Computed values

At the r2SCAN+rVV10 level, the I4/mmm ZrH2(101)/R-3m BaTiF6(11-20) interface shows a smallest cross-interface atomic separation of 2.16 Å and an interface dipole (ID) of -0.90 eV.
According to r²SCAN, orthorhombic AgInS2 (at T = 300 K) has a phonon frequency at which cumulative κ_lat reaches 50% of the total of 23 cm-1 and a phonon frequency at which cumulative κ_lat reaches 90% of the total of 85 cm-1.
According to r²SCAN, CsCdP3O9 [Pnma] (at T = 300 K) has a heat capacity at constant volume (Cv) of 1.68 MJ/(m³ K).
According to r²SCAN, Mn5Ga [Cmmm] has a hyperbolic window width ΔE of 0.00 eV, a chroma C* of 8, a lightness in CIE L*a*b* colour space of 73, a redness (a*) of -1, a yellowness (b*) of 8 and a smallest principal plasma frequency ħω_p of 2.79 eV.
According to r²SCAN, Mg8In2Sn [C2/m] has a density of states at the Fermi energy of 0.38 per eV per atom.
At the r2SCAN with HSE06 band edges level, the Si_i defect in NaCaSiO3(OH) [P2_1] (Δμ at the growth limit of lowest defect ΔHf) shows a ΔEf(q = +4) with the Fermi energy at the VBM of -4.06 eV, a ΔEf(q = +3) with the Fermi energy at the VBM of -0.56 eV, a ΔEf(q = +2) with the Fermi energy at the VBM of 1.92 eV, a ΔEf(q = -1) with the Fermi energy at the VBM of 14.33 eV and a ΔEf(q = -2) with the Fermi energy at the VBM of 19.80 eV.
At the r²SCAN level, CsC4O3N2H4I [P-1] shows an n-type DOS effective mass of 9.8 m₀, a NC (300 K) of 7.7e+20 cm⁻³, an energy of the next conduction band above the lowest one of 0.08 eV, a hole mass of 3.3 m₀, a density-of-states mass md* for holes of 6.7 m₀ and an effective density of states in the valence band at room temperature of 4.4e+20 cm⁻³.
At the r²SCAN level, a (010)-oriented surface of La3FeAu [C2/m] (3.8 Å slab) shows a work function φ of 2.3 eV.